Calculated properties

compound	space group	case	functional	remark	result
CNSSc$_{3}$	P-3m1, no. 164	-	r2SCAN	-	shear modulus 96.1 GPa; Young's modulus 237 GPa; Poisson ratio 0.23; density 3.84 g/cm³; hydrostatic bulk modulus 148 GPa
Cl$_{6}$Cs$_{2}$RbRh	Fm-3m, no. 225	-	r2SCAN+rVV10	-	field gradient Vzz (Cs) 0.00 ×10²¹ V/m²; field gradient Vzz (Rb) 0.00 ×10²¹ V/m²; field gradient Vzz (Rh) 0.00 ×10²¹ V/m²; field gradient Vzz (Cl) 17.9 ×10²¹ V/m²; field gradient's asymmetry (Cl) 0.00; quadrupole coupling size (Cl) 35.3 MHz
Cu2MgGeSe4	I-42m	holes	HSE06 with spin–orbit coupling	-	Seebeck coefficient at 300 K (doping 1e+18 per cm³) 508 μV/K; Seebeck coefficient at 300 K (doping 1e+19 per cm³) 314 μV/K; Seebeck coefficient at 300 K (doping 1e+20 per cm³) 144 μV/K; Seebeck coefficient at 300 K (doping 1e+21 per cm³) 59 μV/K
monoclinic HfO2	P21/c	Ba on Hf's site next to Sn on Hf's site	r2SCAN	the host may rearrange around Ba_Hf–Sn_Hf(+1); a lower state of Ba_Hf–Sn_Hf(+1) may be missing; the host may rearrange around Ba_Hf(+1); a lower state of Ba_Hf(+1) may be missing	binding energy (positive if they attract) (Ba_Hf(+1) + Sn_Hf(0) → Ba_Hf–Sn_Hf(+1)) 0.56 eV